Computed values

1. SrPt₂Ge₂ [P4/nmm]: r2SCAN volume per atom 19.7 Å³/atom
2. MoPd₈ [I4/mmm]: r2SCAN volume per atom 14.9 Å³/atom
3. U₂W₂C₃ [C2/m]: r2SCAN volume per atom 14.4 Å³/atom
4. Cu3(SeO3)2F2 [C2/m]: r2SCAN+rVV10 volume per atom 13.0 Å³/atom